According to PET-MAD-S 1.6 (machine-learned potential), ordered Ga₀.₅Al₀.₅N (space group R-3m) has a C44 of 147.1 GPa, a ν_VRH of 0.223, a longitudinal wave speed cL in a polycrystal of 9.086 km s⁻¹, a polycrystalline shear wave velocity of 5.428 km s⁻¹ and a Debye temperature (elastic) of 866.2 K.
According to PET-OMat-S (machine-learned potential), GaAl₂P₂Sb (space group P3m1) has a C44 of 32.22 GPa, a ν_VRH of 0.261, a Vickers hardness predicted by an empirical model of 5.569 GPa, a longitudinal wave speed cL in a polycrystal of 5.624 km s⁻¹, a polycrystalline shear wave velocity of 3.196 km s⁻¹ and a Debye temperature (elastic) of 369.0 K.
At the PET-OMAD-S (machine-learned potential) level, CaMg2Bi2 (space group P-3m1) (at 4 GPa) shows a C44 of 32.23 GPa, a ν_VRH of 0.278, a longitudinal wave speed cL in a polycrystal of 3.750 km s⁻¹, a polycrystalline shear wave velocity of 2.079 km s⁻¹ and a Debye temperature (elastic) of 230.2 K.
At the PET-OMat-S (machine-learned potential) level, Cd₂HgS₃ (space group P3m1) shows a C44 of 15.44 GPa, a ν_VRH of 0.347, a longitudinal wave speed cL in a polycrystal of 3.717 km s⁻¹, a polycrystalline shear wave velocity of 1.800 km s⁻¹ and a Debye temperature (elastic) of 202.3 K.